{"formula": "β-silicon nitride", "case": "phosphorus dopant on a silicon site (PSi)", "xc": "hybrid DFT (HSE06)", "remark": "some electrons of P_Si(-3) may be the host's own", "metastable transition level above valence band (-2/-3) [eV]": 4.70, "metastable transition level below conduction band (-2/-3) [eV]": 1.08}
{"formula": "α-quartz SiO2", "sg": "P3221", "case": "Mg on Si's site next to interstitial Cu", "xc": "hybrid DFT (HSE06)", "remark": "the host may rearrange around Mg_Si–Cu_i(-3); Mg_Si–Cu_i(-3) may not be converged; Mg_Si–Cu_i can rearrange into a lower defect", "metastable transition level above valence band (-2/-3) [eV]": 7.08, "metastable transition level below conduction band (-2/-3) [eV]": 0.70}
{"formula": "wurtzite gallium(III) nitride", "case": "lithium–cadmium complex (LiGa–CdGa)", "xc": "DFT (r2SCAN)", "remark": "the host may rearrange around Cd_Ga–Li_Ga(0)", "metastable transition level above valence band (0/-1) [eV]": 0.25}
{"formula": "α-aluminum oxide", "case": "hydrogen–nitrogen complex (Hᵢ–N_O)", "xc": "DFT (r2SCAN)", "metastable transition level above valence band (+3/+2) [eV]": -0.14, "metastable transition level above valence band (-1/-2) [eV]": 4.82}
{"formula": "anatase TiO2", "sg": "I41/amd", "case": "Mg on Ti's site next to Mg on Ti's site", "xc": "hybrid DFT (HSE06)", "remark": "the host may rearrange around Mg_Ti–Mg_Ti(-1)", "metastable transition level above valence band (-1/-2) [eV]": 1.88, "metastable transition level below conduction band (-1/-2) [eV]": 1.77}
{"formula": "monoclinic hafnia", "sg": "P2₁/c, No. 14", "case": "niobium–magnesium complex (NbHf–MgHf)", "xc": "hybrid DFT (HSE06)", "metastable transition level above valence band (0/-1) [eV]": 0.82, "metastable transition level below conduction band (0/-1) [eV]": 4.86}
{"formula": "monoclinic zirconium dioxide", "sg": "P2₁/c, No. 14", "case": "tantalum–gallium complex (TaZr–GaZr)", "xc": "DFT (r2SCAN)", "metastable transition level above valence band (-1/-2) [eV]": 4.36}
{"formula": "HfSiO4", "sg": "I41/amd", "case": "P on Si's site next to a vacancy of O", "xc": "hybrid DFT (HSE06)", "metastable transition level above valence band (+3/+2) [eV]": 3.01, "metastable transition level below conduction band (+3/+2) [eV]": 4.23, "metastable transition level above valence band (+2/+1) [eV]": 1.68, "metastable transition level below conduction band (+2/+1) [eV]": 5.56, "metastable transition level above valence band (+1/0) [eV]": 5.84, "metastable transition level below conduction band (+1/0) [eV]": 1.40}
{"formula": "β-gallium(III) oxide", "sg": "C2/m, No. 12", "case": "carbon–carbon complex (CO–CO)", "xc": "hybrid DFT (HSE06)", "metastable transition level above valence band (+3/+2) [eV]": 1.12, "metastable transition level below conduction band (+3/+2) [eV]": 3.07, "metastable transition level above valence band (+1/0) [eV]": 2.98, "metastable transition level below conduction band (+1/0) [eV]": 1.20, "metastable transition level above valence band (0/-1) [eV]": 2.86, "metastable transition level below conduction band (0/-1) [eV]": 1.32}